DFT results

1. triclinic PdSnB2O6 [P-1, triclinic]: r2SCAN distance to the next valence band 0.53 eV
2. Ba2YCu4O8 [Cmmm]: revPBE+D3 magnetic moment 0.00 μB/atom
3. tetragonal SnUTe [P4/nmm, tetragonal]: r2SCAN+rVV10 sizes of spin moments (with spin-orbit coupling, U) 2.30 μB
4. Ti4GaN2 [Cmcm], (130) surface: r2SCAN work function 3.84 eV